DFT results

* BaSr2AlO4F [I4/mcm], interstitial H, in the growth that favours it most: r2SCAN with HSE06 band edges formation energy with Fermi level at valence band top (charge +1) -1.85 eV, formation energy with Fermi level at valence band top (charge -1) 6.29 eV
* TiS2 (titanium disulfide) [R-3m], Ga substitutional on Ti, in the growth that favours it most: r2SCAN+rVV10 with HSE06 band edges (remark: further charges may be stable) formation energy with Fermi level at valence band top (charge +1) 1.68 eV, formation energy with Fermi level at valence band top (charge -1) 1.53 eV
* Sc6WO12 [R-3], Mg substitutional on Sc, in the growth that favours it most: r2SCAN with HSE06 band edges (remark: further charges may be stable) formation energy with Fermi level at valence band top (charge +1) 0.95 eV, formation energy with Fermi level at valence band top (charge -1) 2.88 eV
* Ba2TiSnO6 [Fm-3m], Ti antisite on the Sn site, in the growth that favours it most: r2SCAN with HSE06 band edges (remark: further charges may be stable) formation energy with Fermi level at valence band top (charge 0) 0.19 eV, formation energy with Fermi level at valence band top (charge -1) 3.90 eV, formation energy with Fermi level at valence band top (charge -2) 7.81 eV